Calculated properties

Formula; Symmetry; Theory; Remark; Result
rhombohedral Cs2Tl2IBr3; R-3m; r2SCAN+rVV10; -; total spin moment 0.00 μB/formula unit
hexagonal TaAlCo6; P-6m2; DFT (LDA); another spin order may be lower; net moment per formula unit 5.28 μB